Calculated properties

When indium mononitride [F-43m, #216] is calculated with DFT-r2SCAN, the unit-cell volume is 124.9 Å³ and the number of atoms in the cell is 8. We ran PET-MAD-S 1.6 (machine-learned potential) on HfPo [Fm-3m, #225] and found that its unit-cell volume is 217.5 Å³, its number of formula units Z is 4 and its volume per atom is 27.18 Å³. We ran DFT-PBEsol on zinc telluride [Cmcm, #63] and found that its unit-cell volume (Z = 4) is 183.2 Å³. When AlGaNP [Pm, #6] is calculated with DFT-PBE, the unit-cell volume (Z = 2) is 125.8 Å³.